DFT results

Q: What does r²SCAN give for rhombohedral La₄Ce₃YN₈ (R3̄m, no. 166) (remark: without LO-TO splitting)?
A: The ω_max(Γ) is 459 cm^-1.

Q: What does r²SCAN give for rhombohedral Nb₂Ru₃Co (R3̄m, no. 166) (using the Nb₂Fe₃Co cell parameters) (remark: without LO-TO splitting)?
A: The ω_max(Γ) is 374 cm^-1.

Task: estimate the r²SCAN+D3(BJ)-ATM result for orthorhombic Cd₂ThS₄ (Cmmm, no. 65) (remark: without LO-TO splitting).
Answer: ω_max(Γ) 294 cm^-1

Q: What does PET-OMAD-S (machine-learned potential) give for Ni2PtAg3Bi6 (R-3) (+0.5% biaxial strain in the (0001) plane) (remark: without LO-TO splitting)?
A: The ω_max(Γ) is 174 cm^-1.

Task: estimate the GGA-PBEsol result for trigonal Mo₂CrTiN₄ (P3̄m1, no. 164) (remark: without LO-TO splitting).
Answer: ω_max(Γ) 617 cm^-1

Task: estimate the GGA-PBEsol result for orthorhombic NbFeNi (Pma2, no. 28) (remark: without LO-TO splitting).
Answer: ω_max(Γ) 372 cm^-1

Task: estimate the PET-OMAD-S (machine-learned potential) result for rhombohedral Sc₂C (R3̄m, no. 166) (remark: without LO-TO splitting).
Answer: ω_max(Γ) 477 cm^-1

Task: estimate the SevenNet-0 (machine-learned potential) result for trigonal WCrSi₄C₆ (P3m1, no. 156) (remark: without LO-TO splitting).
Answer: ω_max(Γ) 824 cm^-1

Q: What does MACE-MPA-0 (machine-learned potential) give for In3GaP3As (Cm) (remark: without LO-TO splitting)?
A: The ω_max(Γ) is 327 cm^-1.

Q: What does r²SCAN+U give for orthorhombic Mg₂CoV₂O₈ (Cmce, no. 64) (remark: without LO-TO splitting)?
A: The ω_max(Γ) is 904 cm^-1.

Task: estimate the GGA-PBEsol result for orthorhombic HfAl₅ (Cmmm, no. 65) (remark: without LO-TO splitting).
Answer: ω_max(Γ) 323 cm^-1

Q: What does r²SCAN give for Cu6MnTaSe8 (F-43m) (remark: without LO-TO splitting)?
A: The ω_max(Γ) is 295 cm^-1.